DFT results

Task: estimate the DD-RSH-CAM with spin-orbit coupling result for tetragonal Zr2La2O5Se2 (I4/mmm).
Answer: theoretical VBM–CBM gap 3.09 eV

Q: What does hybrid DFT (HSE06) give for Tm-124 (Cu4TmBa2O8) (remark: 4f levels left out)?
A: The theoretical VBM–CBM gap is 0.00 eV.

Q: What does DFT (LDA) give for rhombohedral BiScCa2O6 (R-3)?
A: The theoretical VBM–CBM gap is 2.52 eV.

Task: estimate the hybrid DFT (HSE06) result for monoclinic MoZn2O5 (C2) (P = 6 GPa).
Answer: theoretical VBM–CBM gap 3.27 eV